Compound & Symmetry & Functional & Remark & Magnetic moment [μB per formula unit] \\
\hline
D022 VNi₃ & - & OFR2 & - & 0.00 \\
praseodymium cadmium nitride Pr₃CdN & Pm3̄m & r2SCAN meta-GGA & 4f moments left out & 0.00 \\
MnFeCo2 & Fm-3m & r2SCAN meta-GGA & - & 9.11 \\
lead fluoride iodide & Pnma & r2SCAN meta-GGA & - & 0.00 \\